First-principles data

Nb6AlGa [Pm-3] by DFT (LDA) -> unit cell volume 132.7 Å³, number of formula units Z 1